DFT results

Compound  Symmetry  Theory  Remark  Result
BiCl4Te2  No. 2  rev-vdW-DF2  -  volume of the conventional unit cell 449.1 Å³; number of formula units Z 2; volume per atom 32.08 Å³
CuO6Ru2  No. 136  r²SCAN  -  volume of the conventional unit cell (18 atoms) 186.7 Å³
Li2SnTe3  No. 44  SCAN0  -  volume of the conventional unit cell 385.1 Å³; number of formula units Z 2
N4WY2  No. 62  r²SCAN  -  volume of the conventional unit cell 431.5 Å³; number of formula units Z 4
CuMo5NbPt  No. 25  PBEsol  -  volume of the conventional unit cell 120.6 Å³; number of atoms in the cell 8
SiTe2  P63/mmc  vdW-DF3-opt2  -  volume of the conventional unit cell (Z = 2) 157.4 Å³
GeO4Si  No. 18  SevenNet-0 (machine-learned potential)  -  volume of the conventional unit cell 103.7 Å³; number of formula units Z 2
CsCl-type AuMg  -  LAK  -  volume of the conventional unit cell (2 atoms) 36.38 Å³
GeO3Zn  No. 38  r²SCAN  -  volume of the conventional unit cell (Z = 2) 142.7 Å³
Rh2SbSn  No. 26  r²SCAN  -  volume of the conventional unit cell (Z = 2) 148.7 Å³; volume per atom 18.59 Å³
TaZr2TiN4  Cmmm  PBEsol  -  volume of the conventional unit cell (16 atoms) 174.2 Å³
La3Ce2UN6  C2/m  r²SCAN  -  volume of the conventional unit cell 405.4 Å³; number of formula units Z 2
tetragonal FeS  -  rVV10  -  volume of the conventional unit cell 65.57 Å³; number of atoms in the cell 4; volume per atom 16.39 Å³
rhombohedral Bi  R-3m  r²SCAN+D3(BJ)  -  volume of the conventional unit cell (hexagonal axes, 6 atoms) 212.5 Å³
OSiTi2  No. 160  PBEsol  -  volume of the conventional unit cell (hexagonal axes, Z = 3) 143.8 Å³
Ge7Pb2Si  No. 44  PET-OMAD-S (machine-learned potential)  -  volume of the conventional unit cell 513.9 Å³; number of formula units Z 2; volume per atom 25.70 Å³
BaP2Rh2  No. 139  r²SCAN  -  volume of the conventional unit cell 198.3 Å³; number of formula units Z 2
Ag3Br4Li  No. 121  r²SCAN+rVV10  -  volume of the conventional unit cell 450.6 Å³; number of formula units Z 2
Al3Ca2Ga5  No. 6  PET-OMAD-S (machine-learned potential)  -  volume of the conventional unit cell 197.5 Å³; number of formula units Z 1
HfIrSn  No. 189  r²SCAN  -  volume of the conventional unit cell (9 atoms) 170.7 Å³
CoSn8Zn  No. 21  PBE  -  volume of the conventional unit cell 490.2 Å³; number of atoms in the cell 20
BaGe6Ir2La  No. 38  PBEsol  -  volume of the conventional unit cell 402.0 Å³; number of atoms in the cell 20
Co2Ge2La  No. 139  r²SCAN+SOC  -  volume of the conventional unit cell (Z = 2) 169.9 Å³
CaCuLuS3  No. 11  HSEsol  -  volume of the conventional unit cell 241.3 Å³; number of atoms in the cell 12; volume per atom 20.11 Å³
CoNi2In3  P-3m1  PBEsol  -  volume of the conventional unit cell 88.94 Å³; number of atoms in the cell 6; volume per atom 14.82 Å³
MgZn2O3  Imm2  vdW-DF2  -  volume of the conventional unit cell 155.2 Å³; number of atoms in the cell 12; volume per atom 12.93 Å³
AuInTe2  P3m1  PET-OMat-S (machine-learned potential)  -  volume of the conventional unit cell (4 atoms) 139.4 Å³
ScF3  P-3m1  PBEsol  -  volume of the conventional unit cell (4 atoms) 47.50 Å³
ZrAl3-type InPd3  -  r²SCAN  -  volume of the conventional unit cell (Z = 4) 256.8 Å³
B6Ga4O15  No. 146  r²SCAN  -  volume of the conventional unit cell (hexagonal axes, Z = 3) 799.5 Å³
Bi2HfO4Se  No. 14  r²SCAN+rVV10  -  volume of the conventional unit cell (32 atoms) 501.4 Å³; volume per atom 15.67 Å³
Co5PtNi2  I4/mmm  HSE06  doubtful: the run may have ended in a false, metastable or unconverged electronic or spin state  volume of the conventional unit cell 196.3 Å³; number of atoms in the cell 16